First-principles data

Q: What does r2SCAN give for Ta2Co2AlAs (I-42d)?
A: The reciprocal of the direction-averaged inverse hole effective mass is 0.510 m₀.